Computed values

InGeO3 in P-31m by r²SCAN → tensile strain at maximum stress 16 %, ideal tensile strength along the c axis 12.85 GPa